- L12 CrPd3 [Pm-3m]: r²SCAN unit cell volume (4 atoms) 58.96 Å³
- Hg1 I1 Li1 Se1 [R3m]: PBEsol unit cell volume (hexagonal axes, 12 atoms) 360.4 Å³